Computed values

When Ti5WMn6 in Cmmm is calculated with r²SCAN, the elastic constant (C11) is 233 GPa, the elastic constant (C12) is 147 GPa, the elastic constant (C13) is 92.1 GPa, the elastic constant (C22) is 229 GPa, the elastic constant (C23) is 93.6 GPa and the elastic constant (C33) is 289 GPa.
When Hf2NiGe2 in C2/m is calculated with r²SCAN, the elastic constant (C11) is 278 GPa, the elastic constant (C12) is 128 GPa, the elastic constant (C13) is 79.9 GPa, the elastic constant (C22) is 238 GPa, the elastic constant (C23) is 125 GPa and the elastic constant (C33) is 267 GPa.
When C9H9F3N2O3S in P21 is calculated with r²SCAN+rVV10, the elastic constant (C46) is 2.2 GPa.
When CuZn2TeO6 in P21/c is calculated with r²SCAN, the elastic constant (C44) is 55.6 GPa, the elastic constant (C55) is 79.1 GPa, the elastic constant (C66) is 70.6 GPa, the elastic constant (C15) is 11.3 GPa, the elastic constant (C25) is 26.7 GPa and the elastic constant (C35) is -7.0 GPa.
When CaZn12 in I4/mmm is calculated with r²SCAN, the elastic constant (C11) is 167 GPa, the elastic constant (C12) is 33.3 GPa, the elastic constant (C13) is 54.7 GPa, the elastic constant (C33) is 120 GPa, the elastic constant (C44) is 46.2 GPa and the elastic constant (C66) is 44.1 GPa.
We ran r²SCAN on FeRh3Zn2 in P4/mmm and found that its elastic constant (C11) is 291 GPa, its elastic constant (C12) is 166 GPa, its elastic constant (C13) is 157 GPa, its elastic constant (C33) is 285 GPa, its elastic constant (C44) is 115 GPa and its elastic constant (C66) is 121 GPa.
We ran r²SCAN+U on Fe2V3Sb(PO4)6 in P1 and found that its elastic constant (C11) is 223 GPa, its elastic constant (C12) is 108 GPa, its elastic constant (C13) is 97.1 GPa, its elastic constant (C22) is 237 GPa, its elastic constant (C23) is 103 GPa and its elastic constant (C33) is 214 GPa.
We ran r²SCAN on Sc7Ir2Te2 in Imm2 and found that its elastic constant (C44) is 27.7 GPa, its elastic constant (C55) is 44.5 GPa and its elastic constant (C66) is 54.2 GPa.
When HfTaSe4 in C2/m is calculated with r²SCAN+rVV10, the elastic constant (C44) is 50.4 GPa, the elastic constant (C55) is 32.8 GPa, the elastic constant (C66) is 18.0 GPa, the elastic constant (C15) is -8.2 GPa, the elastic constant (C25) is -3.4 GPa and the elastic constant (C35) is -32.5 GPa.
When C30H22Co2N4O10 in P-1 is calculated with r²SCAN+rVV10, the elastic constant (C11) is 47.6 GPa, the elastic constant (C12) is 25.1 GPa, the elastic constant (C13) is 53.7 GPa, the elastic constant (C22) is 30.1 GPa, the elastic constant (C23) is 39.1 GPa and the elastic constant (C33) is 137 GPa.
When YBi3V4O16 in C222 is calculated with r²SCAN, the elastic constant (C11) is 295 GPa, the elastic constant (C12) is 90.1 GPa, the elastic constant (C13) is 90.9 GPa, the elastic constant (C22) is 142 GPa, the elastic constant (C23) is 120 GPa and the elastic constant (C33) is 143 GPa.
We ran r²SCAN on Sr2P2TeO9 in P-1 and found that its elastic constant (C44) is 40.3 GPa, its elastic constant (C55) is 36.2 GPa, its elastic constant (C66) is 14.9 GPa, its elastic constant (C14) is 3.2 GPa, its elastic constant (C15) is -2.3 GPa and its elastic constant (C16) is 2.6 GPa.
We ran r²SCAN+rVV10 on Cs2Hg3Ge2S8 in P-1 and found that its elastic constant (C11) is 51.2 GPa, its elastic constant (C12) is 15.3 GPa, its elastic constant (C13) is 13.7 GPa, its elastic constant (C22) is 32.3 GPa, its elastic constant (C23) is 10.4 GPa and its elastic constant (C33) is 31.0 GPa.
We ran r²SCAN on MnPd6Cu2 in C2/m and found that its elastic constant (C46) is -4.0 GPa.
We ran r²SCAN+rVV10 on C14H14Mn2N2O16P2 in P-1 and found that its elastic constant (C24) is -3.7 GPa, its elastic constant (C25) is -4.9 GPa, its elastic constant (C26) is -1.3 GPa, its elastic constant (C34) is -1.8 GPa, its elastic constant (C35) is -1.7 GPa and its elastic constant (C36) is 16.4 GPa.
We ran r²SCAN+rVV10 on WMoS4 in Cmm2 (remark: elastically unstable) and found that its elastic constant (C11) is 240 GPa, its elastic constant (C12) is 16.3 GPa, its elastic constant (C13) is 59.4 GPa, its elastic constant (C22) is 42.5 GPa, its elastic constant (C23) is 6.2 GPa and its elastic constant (C33) is 239 GPa.
When C14H16CuN8O10 in P-1 is calculated with r²SCAN+rVV10, the elastic constant (C24) is -3.8 GPa, the elastic constant (C25) is 0.1 GPa, the elastic constant (C26) is -1.2 GPa, the elastic constant (C34) is 6.3 GPa, the elastic constant (C35) is 2.8 GPa and the elastic constant (C36) is -13.4 GPa.
When C28H18N6O10Zn2 in P-1 is calculated with r²SCAN+rVV10, the elastic constant (C44) is 13.3 GPa, the elastic constant (C55) is 4.3 GPa, the elastic constant (C66) is 12.2 GPa, the elastic constant (C14) is 2.5 GPa, the elastic constant (C15) is -2.3 GPa and the elastic constant (C16) is -3.0 GPa.
When In2GaF5 in C2/c is calculated with r²SCAN+rVV10, the elastic constant (C46) is -2.2 GPa.
When Sc2Fe3Si in P63/mmc is calculated with r²SCAN, the elastic constant (C11) is 266 GPa, the elastic constant (C12) is 76.7 GPa, the elastic constant (C13) is 46.1 GPa, the elastic constant (C33) is 265 GPa and the elastic constant (C44) is 75.0 GPa.
We ran r²SCAN+rVV10 on AgV2F12 in P-1 and found that its elastic constant (C11) is 33.1 GPa, its elastic constant (C12) is 10.2 GPa, its elastic constant (C13) is 15.0 GPa, its elastic constant (C22) is 50.7 GPa, its elastic constant (C23) is 16.1 GPa and its elastic constant (C33) is 37.1 GPa.
We ran r²SCAN+rVV10 on AgC4NH3I in P-1 and found that its elastic constant (C24) is 1.4 GPa, its elastic constant (C25) is 0.3 GPa, its elastic constant (C26) is -0.4 GPa, its elastic constant (C34) is -4.0 GPa, its elastic constant (C35) is -3.5 GPa and its elastic constant (C36) is -2.4 GPa.
We ran r²SCAN+rVV10 on C13H8Cl2O in C2/c and found that its elastic constant (C44) is 4.3 GPa, its elastic constant (C55) is 4.6 GPa, its elastic constant (C66) is 7.9 GPa, its elastic constant (C15) is 3.7 GPa, its elastic constant (C25) is 1.2 GPa and its elastic constant (C35) is -0.6 GPa.
We ran r²SCAN on Mg9Ge5 in R-3 and found that its elastic constant (C11) is 134 GPa, its elastic constant (C12) is 31.6 GPa, its elastic constant (C13) is 17.8 GPa, its elastic constant (C33) is 117 GPa, its elastic constant (C44) is 31.4 GPa and its elastic constant (C14) is 0.6 GPa.